At the r2SCAN+DMFT at 600 K with no U on the anions level, triclinic NiV2O6 shows a DMFT absorption onset (α = 5 μm⁻¹) in the insulating state of 2.6 eV, an α_sol (200 nm film, DMFT) of 17 %, a DMFT absorption coefficient at 633 nm of 0.0 per μm, a reflectivity at 633 nm (DMFT) of 20 % and a paramagnetic-phase gap from DMFT optics of 2.3 eV.